DFT results

DFT (r2SCAN) run on Cs₂Na₂ThO₄ (C2/m) finished: E above hull = 0.0 meV per atom, cohesive energy Ec = 4.59 eV per atom, mass density = 5.39 g/cm^3, formation enthalpy with spin-orbit coupling = -2.282 eV per atom
r²SCAN+rVV10 run on Ca₃Pt (Cmcm) finished: Fermi-level density of states g(EF) in the presence of SOC = 0.44 per eV per atom, cohesive energy with SOC = 3.64 eV per atom